{"formula": "trigonal Zr2SSeTe2", "sg": "P3m1, #156", "case": "at a pressure of 0.5 GPa", "xc": "SOGGA11", "average DOS within approximately ±0.2 eV of the Fermi level [states/eV per atom]": 0.185}
{"formula": "Zr6CrSb2", "sg": "P-62m", "case": "-1.5% uniaxial strain along [1-100], other dimensions held", "xc": "DFT-PBEsol", "average DOS within approximately ±0.2 eV of the Fermi level [states/eV per atom]": 0.871, "E_strain [meV/atom]": 2.752, "uniaxial stress σ (positive in tension) [GPa]": -2.920}